DFT results

cubic intermetallic V4Co3Os (Im-3m) was studied in RPA@PBEsol (remark: doubtful: it includes the strain energy of another functional's geometry), where its energy relative to the composition-weighted average of VCo and VOs in their Pm-3m forms equals -24.34 meV atom⁻¹.